Computed values

Compound  Symmetry  Case  Method  Result
MgHf2O5  Cmcm  -  r²SCAN  Frohlich coupling (hole) 3.5; Frohlich coupling (electron) 1.9
SrS4O13  C2/c, no. 15  -  r²SCAN  electron density of states mass 0.80 m_e; effective density of conduction states at 300 K 1.8e+19 per cm³; distance to the next conduction band 0.36 eV; hole mass 17 m_e; hole density of states mass 15 m_e; effective density of valence states at 300 K 1.4e+21 per cm³
ordered Sc2Te0.5Se0.5  P21/m, no. 11  -  r²SCAN  field gradient Vzz (Te) 7.39 ×10²¹ V/m²; field gradient's asymmetry (Te) 0.94; field gradient Vzz (Se) 7.40 ×10²¹ V/m²; field gradient's asymmetry (Se) 0.72
La3MgAlS7  P63, no. 173  (20-21) surface plane  r²SCAN  surface energy 0.74 J/m2
BaPt2Sn2  I4/mmm, no. 139  -  r²SCAN  density of states within about 0.2 eV of the Fermi level 0.521 states/eV per atom
SrNiCuGa  R3m, no. 160  -  HSE06  lowest optical phonon at the zone centre (negative if imaginary) 67.60 cm⁻¹
Sr6In2Ga  Fmmm  -  r²SCAN  field gradient Vzz (In) -3.88 ×10²¹ V/m²; field gradient's asymmetry (In) 0.22; quadrupole coupling size (In) 72.4 MHz; highest NQR line (In) 12.0 MHz; field gradient Vzz (Ga) -1.48 ×10²¹ V/m²; field gradient's asymmetry (Ga) 0.65
YbAB  R32, no. 155  -  r²SCAN  sizes of spin moments (with spin-orbit coupling, Yb) 0.86 μB; net spin moment (with spin-orbit coupling) 0.91 μB per formula unit
Na2SrCeTe4  P2/m, no. 10  -  r²SCAN+rVV10  calculated least direct gap 0.59 eV; calculated band gap with spin-orbit coupling 0.38 eV
Li3SbSe3S  Cm  -  PBEsol  static permittivity 8.2
AlPSe4  P-42c  at 300 K  r²SCAN+rVV10  median free path (heat carriers) 9.0 nm; median speed (heat carriers) 2.2 km/s; median lifetime (heat carriers) 3.6 ps
ordered Sn0.5Ge0.5O2  Cmmm, no. 65  temperature: 300  r²SCAN  lattice thermal conductivity in its best direction at 300 K by the Boltzmann equation in r2SCAN 37.63 W/(m K); mean lattice thermal conductivity with one isotope of each element at 300 K by the Boltzmann equation in r2SCAN 33.86 W/(m K); share of the heat-carrying phonons' scattering that is by four-phonon collisions at 300 K by the Boltzmann equation in r2SCAN 3.4 %; free path beyond which half of the heat is carried at 300 K by the Boltzmann equation in r2SCAN 62.5 nm; lattice thermal conductivity along a at 300 K by the Boltzmann equation in r2SCAN 34.67 W/(m K); lattice thermal conductivity along b at 300 K by the Boltzmann equation in r2SCAN 25.41 W/(m K)
CuGeAsS  R3m, no. 160  -  r²SCAN  shear modulus 40.1 GPa; Young's modulus 102 GPa; Poisson ratio 0.28; density 5.04 g/cm³; hydrostatic bulk modulus 76.2 GPa; universal anisotropy index 0.61
Y3RhPt2Zn2In  Amm2, no. 38  -  r²SCAN  absorption of a small sphere in water (400 to 700 nm) 19 μm²/μm³; absorption of a small sphere in water (700 to 1350 nm) 6.2 μm²/μm³
Rh2In2Sn  P4/mbm, no. 127  -  r²SCAN  resistivity times mean free path along worst axis 15.4 ×10⁻¹⁶ Ω m²
SrBiBS4  C2/m, no. 12  -  r²SCAN+rVV10  field gradient Vzz (Sr) -1.60 ×10²¹ V/m²; field gradient's asymmetry (Sr) 0.83; quadrupole coupling size (Sr) 11.8 MHz; highest NQR line (Sr) 1.86 MHz; field gradient Vzz (Bi) -46.8 ×10²¹ V/m²; field gradient's asymmetry (Bi) 0.53
Al2STe2  I41md, no. 109  -  HSE06  calculated smallest direct gap 2.459 eV
Hf3Pt3Sb4  I-43d, no. 220  -  r²SCAN  volume 20.8 Å³/atom
La2Zn3Sn3  Pmmm, no. 47  -  r²SCAN  colour CIELAB (L*) 86; colour CIELAB (a*) -1; colour CIELAB (b*) 3; colour CIELAB (C*) 3
C14H9NOS  P21, no. 4  -  HSE06  calculated least direct gap 3.49 eV; calculated band gap with spin-orbit coupling 3.44 eV
Ca2AlTiSi2O9F  P-1, no. 2  -  r²SCAN  electron mass (along b) 0.79 m_e; electron mass (at 9° from the normal to the bc plane) 7.7 m_e
Mg3MoAs4  Pmn21  -  TASK  mean electron mass 1.00 m_e
Rb3Mg2H7  I4/mmm  -  HSE06  calculated band gap 4.25 eV
CsCu2Br3  Cmcm  holes  HSE06 with spin–orbit coupling  highest power factor over relaxation time (300 K) 5.2 ×10¹⁰ W/(m K² s); highest power factor over relaxation time (600 K) 10 ×10¹⁰ W/(m K² s); highest power factor over relaxation time (900 K) 12 ×10¹⁰ W/(m K² s)